Calculated properties

| crystal | space group | theory | result |
|---|---|---|---|
| Li4LaAsI4 | I4/mmm, #139 | r²SCAN+rVV10, averaged at 300 K | direction-averaged hole mass 0.28 mₑ |
| CuAuCl4 | C2/c, #15 | r²SCAN, averaged at 300 K | direction-averaged hole mass 3.48 mₑ |
| LaAgO2 | R-3m | r²SCAN, averaged at 300 K | direction-averaged hole mass 1.31 mₑ |
| MgGeTeO6 | P312, #149 | a calculation of effective masses (r²SCAN on HSE06's structure, without spin-orbit coupling) | direction-averaged hole mass 4.73 mₑ; conduction-band density of states effective mass 0.39 mₑ; minimum directional electron effective mass 0.36 mₑ; maximum directional electron effective mass 0.48 mₑ; splitting between the lowest and next conduction bands at the conduction band minimum 3.28 eV; valence-band DOS effective mass 12.44 mₑ |
| BaPb4Se5 | I4/mmm, #139 | r²SCAN+rVV10, averaged at 300 K | direction-averaged hole mass 0.27 mₑ |
| spinel Lu2CdSe4 | - | r²SCAN+rVV10, averaged at 300 K | direction-averaged hole mass 0.78 mₑ |
| Tl3Bi2I9 | P-3m1, #164 | r²SCAN+rVV10, averaged at 300 K | direction-averaged hole mass 1.64 mₑ |
| InGeS | R-3m | r²SCAN+rVV10, averaged at 300 K | direction-averaged hole mass 0.28 mₑ |
| MgCdSn2O6 | R3 | a calculation of effective masses (r²SCAN on HSE06's structure, without spin-orbit coupling) | direction-averaged hole mass 3.24 mₑ; conduction-band density of states effective mass 0.26 mₑ; minimum directional electron effective mass 0.26 mₑ; maximum directional electron effective mass 0.29 mₑ; splitting between the lowest and next conduction bands at the conduction band minimum 3.82 eV; valence-band DOS effective mass 6.04 mₑ |
| double perovskite Ba2LuSbO6 | - | r²SCAN, averaged at 300 K | direction-averaged hole mass 2.73 mₑ |
| SiSbH | Cmc21 | r²SCAN+rVV10, averaged at 300 K | direction-averaged hole mass 0.48 mₑ |
| thallium cadmium fluoride | Pm-3m, #221 | r²SCAN, averaged at 300 K | direction-averaged hole mass 1.07 mₑ |
| CaGaAlO4 | Imma, #74 | a calculation of effective masses (r²SCAN on HSE06's structure, without spin-orbit coupling) | direction-averaged hole mass 4.92 mₑ; conduction-band density of states effective mass 0.35 mₑ; minimum directional electron effective mass 0.32 mₑ; maximum directional electron effective mass 0.40 mₑ; splitting between the lowest and next conduction bands at the conduction band minimum 2.37 eV; valence-band DOS effective mass 8.61 mₑ |